Computed values

Within HSE06 hybrid DFT, HoCuS2(101) (Pnma, No. 62) (S-terminated, with Cu beneath, from the bulk band edges) (remark: 4f levels left out) is found to have a conduction band minimum below the vacuum level of 3.49 eV.
Within r2SCAN meta-GGA, Sr2TaNb4O9 (P4/mmm, No. 123) (remark: metallic, and in good metals electrons carry most of the heat) is found to have a B/G of 1.80, a longitudinal wave speed c_L of 7.04 km/s, a shear-wave speed c_s of 3.98 km/s, a mean sound speed of 4.42 km/s, a θ_D of 561 K and an amorphous limit of the lattice thermal conductivity of 1.5 W/mK.
Ti4Cu2O (Fd-3m) was studied in r2SCAN meta-GGA, where its formation energy from the elements equals -0.97 eV per atom.
Within HSE06 hybrid DFT, Li8Sr8Mg2Ga8Al13SiN31 (P1, No. 1) is found to have a theoretical band-gap energy of 3.36 eV.